Computed values

## LaGaOSe2 (Pca21), temperature: 300, grain: 1
DFT (r2SCAN) results
κph ∥ c (300 K, BTE, r2SCAN): 5.25 W/(m·K)

## CuZn2GaSe4 (copper zinc gallium selenide) (I-4), temperature: 300
DFT (r2SCAN) results
κph ∥ c (300 K, BTE, r2SCAN): 9.13 W/(m·K)

## coesite (SiO2) (C2/c), temperature: 300
DFT (r2SCAN) results
κph ∥ c (300 K, BTE, r2SCAN): 10.35 W/(m·K)
experiment: SiO2 (quartz, P3121): thermal conductivity 11.1 W/(m K) (single crystal, along c, 311 K, natural mineral)

## ordered MgSn0.5Ge0.5N2 (Pc), temperature: 300
DFT (r2SCAN) results
κph ∥ c (300 K, BTE, r2SCAN): 47.80 W/(m·K)

## MgCd3Sb8 (C222), temperature: 300
r2SCAN+rVV10 results
κph ∥ c (300 K, BTE, r2SCAN): 1.88 W/(m·K)

## KSnSb (P63mc), temperature: 300
DFT (r2SCAN) results
κph ∥ c (300 K, BTE, r2SCAN): 0.89 W/(m·K)